KGaH4 in Pnma, Si on Ga's site / DD-RSH-CAM / E(1+/1-) - E$_{VBM}$ 5.88 eV / E$_{CBM}$ - E(1+/1-) 2.35 eV
ordered Cd$_{0.2}$Zn$_{0.8}$Se in I$\bar{4}$m2, Se$_{Cd}$ defect / r²SCAN with HSE06 band edges / E(1-/2-) - E$_{VBM}$ 1.72 eV / E$_{CBM}$ - E(1-/2-) 0.39 eV
Mg2ZnP2 in P3m1, Zn on P's site, site 1a at 0 0 0.61 / DD-RSH-CAM (remark: further charges may be stable) / E(1-/2-) - E$_{VBM}$ 1.43 eV / E$_{CBM}$ - E(1-/2-) 0.33 eV / E(2-/3-) - E$_{VBM}$ 1.63 eV / E$_{CBM}$ - E(2-/3-) 0.13 eV
La$_{5}$O$_{2}$NS$_{4}$ in C2/m, C$_{O}$ defect, Wyck. 4i, x/a = 0.5, y/b = 0, z/c = 0.09 / r²SCAN with HSE06 band edges (remark: further charges may be stable) / E(1-/2-) - E$_{VBM}$ 1.58 eV / E$_{CBM}$ - E(1-/2-) 0.69 eV
Ruddlesden–Popper NaNdTiO$_{4}$ in P4/nmm, v$_{Nd}$ defect / r²SCAN with HSE06 band edges (remark: The perfect crystal gains by a distortion that a defect or a carrier set off in another calculation, so it is probably unstable at 0 K, and these numbers are for the undistorted form; 4f levels left out) / E(3+/2+) - E$_{VBM}$ 0.13 eV / E$_{CBM}$ - E(3+/2+) 4.16 eV
dolomite calcium magnesium carbonate in R$\bar{3}$, Cl$_{O}$ defect / HSE06 / E(1+/0) - E$_{VBM}$ 4.47 eV / E$_{CBM}$ - E(1+/0) 2.74 eV / E(0/1-) - E$_{VBM}$ 4.64 eV / E$_{CBM}$ - E(0/1-) 2.57 eV
KSc$_{2}$F$_{7}$ in Cmmm, H$_{i}$ defect / DD-RSH-CAM / E(1+/1-) - E$_{VBM}$ 8.88 eV / E$_{CBM}$ - E(1+/1-) 4.05 eV
rock-salt rubidium hydride, H$_{i}$ defect / HSE06 / E(1+/1-) - E$_{VBM}$ 2.73 eV / E$_{CBM}$ - E(1+/1-) 1.17 eV
HgP$_{2}$ in Pna2$_{1}$, H$_{i}$ defect / HSE06 / E(1+/1-) - E$_{VBM}$ 1.32 eV / E$_{CBM}$ - E(1+/1-) 0.60 eV
2H-molybdenum(IV) sulfide in P6$_{3}$/mmc, Mn$_{Mo}$ defect / r²SCAN+rVV10 with HSE06 band edges / E(1+/0) - E$_{VBM}$ 0.23 eV / E$_{CBM}$ - E(1+/0) 1.25 eV / E(0/1-) - E$_{VBM}$ 0.83 eV / E$_{CBM}$ - E(0/1-) 0.65 eV / E(1-/2-) - E$_{VBM}$ 1.40 eV / E$_{CBM}$ - E(1-/2-) 0.07 eV
SrGe$_{2}$P$_{2}$ in P4$_{2}$mc, v$_{Ge}$ defect, on the 4e position, fractional coordinates 0.33, 0.5, 0.37 / HSE06 / E(2+/1+) - E$_{VBM}$ 0.06 eV / E$_{CBM}$ - E(2+/1+) 1.06 eV / E(1+/0) - E$_{VBM}$ 0.18 eV / E$_{CBM}$ - E(1+/0) 0.95 eV
aluminum nitride (AlN), v$_{Al}$–Ga$_{Al}$ center / HSE06 (remark: Ga_Al–v_Al can rearrange into a lower defect) / E(2-/3-) - E$_{VBM}$ 2.86 eV / E$_{CBM}$ - E(2-/3-) 2.74 eV
monoclinic HfO2 in P21/c, In on Hf's site next to Mg on Hf's site / r²SCAN / E(1-/3-) - E$_{VBM}$ 0.88 eV
Ba$_{7}$Zr(BO$_{3}$)$_{6}$ in R$\bar{3}$, v$_{O}$ defect, Wyckoff site 18f, x = 0.04, y = 0.87, z = 0.17 / DD-RSH-CAM / E(2+/1+) - E$_{VBM}$ 4.39 eV / E$_{CBM}$ - E(2+/1+) 3.44 eV / E(1+/0) - E$_{VBM}$ 4.88 eV / E$_{CBM}$ - E(1+/0) 2.95 eV / E(0/1-) - E$_{VBM}$ 6.84 eV / E$_{CBM}$ - E(0/1-) 0.99 eV
tetragonal silicon disulfide, F$_{S}$ defect / DD-RSH-CAM / E(1+/0) - E$_{VBM}$ 2.42 eV / E$_{CBM}$ - E(1+/0) 2.49 eV / E(0/1-) - E$_{VBM}$ 3.52 eV / E$_{CBM}$ - E(0/1-) 1.39 eV / E(1-/2-) - E$_{VBM}$ 4.72 eV / E$_{CBM}$ - E(1-/2-) 0.19 eV
Ca$_{6}$GaN$_{5}$ in P6$_{3}$/mcm, N$_{Ga}$ defect / r²SCAN with HSE06 band edges (remark: further charges may be stable) / E(2+/1+) - E$_{VBM}$ 1.53 eV / E$_{CBM}$ - E(2+/1+) 0.10 eV / E(1+/0) - E$_{VBM}$ 1.60 eV / E$_{CBM}$ - E(1+/0) 0.03 eV
ZnSn$_{2}$O$_{5}$ in Cmcm, Sb$_{Sn}$ defect / DD-RSH-CAM / E(1+/0) - E$_{VBM}$ 4.27 eV / E$_{CBM}$ - E(1+/0) 0.02 eV
RbH$_{2}$I$_{3}$O$_{9}$ in P1, Ca$_{Rb}$ defect, Wyckoff site 1a, x = 0.28, y = 0.63, z = 0.3 / r²SCAN with HSE06 band edges / E(1+/1-) - E$_{VBM}$ 2.93 eV / E$_{CBM}$ - E(1+/1-) 1.91 eV
FeAs$_{4}$ in C222$_{1}$, v$_{As}$ defect, 8c site (0.22, 0.48, 0.7) / r²SCAN with HSE06 band edges / E(1-/2-) - E$_{VBM}$ 1.07 eV / E$_{CBM}$ - E(1-/2-) 0.43 eV
arsenopyrite-type rhodium diphosphide, Ge$_{P}$ defect, on the 4e position, fractional coordinates 0.34, 0.62, 0.13 / DD-RSH-CAM / E(0/1-) - E$_{VBM}$ 0.00 eV / E$_{CBM}$ - E(0/1-) 0.56 eV
Al$_{7}$BN$_{8}$ in Cm, Eu$_{Al}$ defect, Wyck. 4b, frac. coords. 0.34 0.24 0.17 / r²SCAN with HSE06 band edges / E(0/1-) - E$_{VBM}$ 2.80 eV / E$_{CBM}$ - E(0/1-) 2.29 eV